HSE06+D3 predicts that Al₂SeSCl₂ (P1̄) has a ρ of 2.462 g/cm^3, a mean NN distance of 2.178 Å, a cell parameter a of 7.337 Å, a unit-cell parameter b of 7.553 Å, a unit-cell edge length c of 7.430 Å and an average distance from S to its 3 nearest neighbors of 2.297 Å.

DFT-r2SCAN gives SrSiO3 (P-1) a specific heat (300 K) of 0.534 kJ/(kg K).

DFT-r2SCAN predicts that IrPd2Al4 (Cmmm) has a formation energy per atom of -0.84 eV per atom.

r²SCAN + SOC gives ZrCoAu (Cmcm) an orbital contribution to the Co magnetic moment with spins oriented along the c axis of 0.052 μB, a Zr orbital moment for magnetization along the b axis of -0.002 μB and a Co orbital moment for magnetization along the b axis of 0.052 μB.

r²SCAN+U predicts that Rb₂PuBr₂Cl₄ (C2/m) has a hull distance of 4 meV per atom and a ρ of 3.90 g/cm^3.

MACE-MPA-0 (machine-learned potential) predicts that Y₂Ag₄Ga₃Si (Amm2) has a GH of 30.92 GPa, an E_Hill of 81.60 GPa, an ω_max(Γ) of the simulation cell of 319.3 cm^-1, an energy of mixing ΔE_mix (reference states: YAg₂Si₂ and YAg₂Ga₂, both in space group I4/mmm) of -3.769 meV per atom, a Hill-averaged Poisson ratio of 0.320 and a polycrystalline P-wave velocity of 4.046 km/s.

a dielectric-dependent hybrid + SOC gives a LaₓBi₁₋ₓGaO₃ (x = 0.5)/PbTiO₃ heterostructure on La₀.₅Bi₀.₅GaO₃(001) (remark: this method failed a lab check: barrier for electrons) a CBO (PbTiO₃ − La₀.₅Bi₀.₅GaO₃) of -1.146 eV.

r²SCAN with HSE06 band edges predicts that a vanadium self-interstitial in BaV₈O₂₁ (P1̄) (remark: further charges may be stable) has a zero-phonon line for hole capture in charge state +4 of 1.88 eV, a dFC (hole capture, initial charge state +4) of 0.85 eV, an average phonon energy for hole capture in charge state +4 of 83 meV, a lower limit on the Huang–Rhys factor for hole capture by a center of charge +4 of 10.2, a classical nonradiative hole-trapping barrier (defect charge +4 before capture) of 0.31 eV and an Eem (radiative h⁺ capture, initial charge +4) of 1.03 eV.

DFT-r2SCAN predicts that Sc₈P₃NSe₃ (R3̄m) has a ħω_p of 2.66 eV, a square root of the mean-square Fermi velocity of 3.08 ×10⁵ m/s, a figure of merit ρ0λ of 23.6 ×10⁻¹⁶ Ω m², a lowest plasma frequency ωp of 2.10 eV, a largest principal value of ωp of 2.90 eV and a resistivity scaling figure of merit ρλ for the best axis of 20.2 ×10⁻¹⁶ Ω m².

DFT-r2SCAN gives Bi₂RuO₆ (C2/m) an EFG Vzz (Ru) of 13.8 ×10²¹ V/m², a η of the EFG at Ru of 0.86, an absolute value of eQV_zz/h at the ruthenium nucleus of 154 MHz and a highest Ru NQR frequency of 41.6 MHz.

DFT-r2SCAN predicts that ScGeTaN₄ (P4₁) has a modulus of rigidity of 134 GPa and an E-modulus of 335 GPa.

DFT-HSE06 predicts that Ba₂Pd₆GeAs (R3̄m) has a C33 of 114.8 GPa, a C44 of 21.00 GPa, a Hill-averaged Poisson ratio of 0.376, a polycrystalline P-wave velocity of 3.831 km/s, a speed of sound (shear waves, polycrystal) of 1.710 km/s and an elastic Debye temperature θD of 205.4 K.